With PBEsol+DMFT, we obtain for a (110) film of LaCoPdP2 (about 8 Å thick ({100} on the underlying tetragonal axes), with Fe for the outermost Co) a γ of 20.780 mJ/(mol K²).